{"formula": "orthorhombic Re4GdSi2", "sg": "#58", "xc": "r²SCAN", "N_5d(E_F) of Gd in states/(eV·Gd atom)": 0.33, "N_4f(E_F) of Gd in states/(eV·Gd atom)": 0.021, "N_5d(E_F) of Re in states/(eV·Re atom)": 0.44, "N_3p(E_F) of Si in states/(eV·Si atom)": 0.095}
{"formula": "orthorhombic AgBa2N", "sg": "#63", "xc": "r²SCAN+rVV10", "formation enthalpy [eV/atom]": -0.48}